Simulation summary

Within GLLB-SC, orthorhombic BaGa$_2$Se$_2$Te$_2$ (Cccm, no. 66) is found to have a calculated minimum vertical band gap of 2.117 eV.

monoclinic GaNbO$_4$ (C2/m, no. 12) ((001)-plane biaxial strain: +1.5%) was studied in HSE06, where its calculated minimum vertical band gap equals 5.304 eV.